- TlPSSe2 (space group Immm): GGA-PBEsol unit-cell volume (Z = 4) 508.2 Å³, volume per atom 25.41 Å³
- ReNi2 (space group Immm): r²SCAN unit-cell volume (Z = 2) 70.62 Å³
- Ca4MgTe2S3 (space group Imm2): HSE unit-cell volume 515.5 Å³, number of atoms in the cell 20, volume per atom 25.78 Å³
- Zn6S5Te (space group P3m1): GGA-PBEsol unit-cell volume (12 atoms) 247.2 Å³, volume per atom 20.60 Å³
- Ti2Mo5Co (space group Pmmm): GGA-PBEsol unit-cell volume 117.4 Å³, number of atoms in the cell 8
- CdAlSbSe (space group R3m): r²SCAN+rVV10 unit-cell volume (hexagonal axes) 343.6 Å³, number of formula units Z 3, volume per atom 28.63 Å³
- Ag2CdGeS4 (space group Pmn21): r²SCAN unit-cell volume 368.0 Å³, number of formula units Z 2
- GdFeCoGe2 (space group I-4m2): SevenNet-l3i5 (machine-learned potential) unit-cell volume (10 atoms) 162.2 Å³
- VPtSe2Te2 (space group Pm): PBE+D3(BJ) unit-cell volume (Z = 1) 131.4 Å³
- ZrAuIn (space group P63mc): PET-OMAD-S (machine-learned potential) unit-cell volume (Z = 2) 121.0 Å³, volume per atom 20.17 Å³
- WMnCo2 (space group Fm-3m): r²SCAN unit-cell volume (Z = 4) 202.7 Å³
- 4H-SiC: GFN1-xTB (tight binding) unit-cell volume (8 atoms) 90.36 Å³
- ScPd6Ge2 (space group P-62m): r²SCAN-L unit-cell volume 142.0 Å³, number of formula units Z 1, volume per atom 15.77 Å³
- RbSrSb (space group P63/mmc): MACE-MPA-0 (machine-learned potential) unit-cell volume (6 atoms) 221.5 Å³
- Li2Mn3Te4 (space group Cm): GGA-PBEsol unit-cell volume 453.7 Å³, number of atoms in the cell 18
- Ga2PBi (space group P3m1): MS-PBEl unit-cell volume 104.4 Å³, number of atoms in the cell 4
- Al3NSb2 (space group I-4m2): GGA-PBE unit-cell volume (12 atoms) 259.0 Å³
- NaCoPO4 (space group P21/c): r²SCAN+U unit-cell volume (Z = 4) 386.7 Å³
- CaAg2Ga (space group Pnma): r²SCAN unit-cell volume 332.1 Å³, number of atoms in the cell 16
- Fe4Ni5As5 (space group I-4): r²SCAN unit-cell volume (Z = 2) 420.6 Å³, volume per atom 15.02 Å³
- rock-salt ScN: PET-OMAD-S (machine-learned potential) unit-cell volume 89.09 Å³, number of formula units Z 4, volume per atom 11.14 Å³
- InGa3Sb2As2 (space group P3m1): GGA-PBEsol unit-cell volume 215.8 Å³, number of atoms in the cell 8
- Ba7W16O48Te (space group P1): r²SCAN+U unit-cell volume (Z = 1) 1109 Å³
- PbZrO3 (space group P4mm): GGA-PBEsol unit-cell volume 72.00 Å³, number of atoms in the cell 5
- B2AsP (space group R3m): r²SCAN unit-cell volume (hexagonal axes, 12 atoms) 151.9 Å³
- FeNbF6 (space group Fm-3m): PET-OMat-S (machine-learned potential) unit-cell volume 546.9 Å³, number of formula units Z 4
- HfTaGaC (space group P-3m1): MACE-MPA-0 (machine-learned potential) unit-cell volume (8 atoms) 123.6 Å³
- La2Rh3AlSi4 (space group P-4m2): r²SCAN unit-cell volume (Z = 1) 179.5 Å³, volume per atom 17.95 Å³
- V4C2As3P (space group Pm): rVV10 unit-cell volume 150.2 Å³, number of formula units Z 1
- Zn2MnO3 (space group Pmc21): r²SCAN unit-cell volume (24 atoms) 293.0 Å³, volume per atom 12.21 Å³
- TaMnFeSn (space group F-43m): GGA-PBEsol unit-cell volume 223.1 Å³, number of formula units Z 4, volume per atom 13.95 Å³
- NbC (space group P63/mmc): PET-OMAD-S (machine-learned potential) unit-cell volume (8 atoms) 89.99 Å³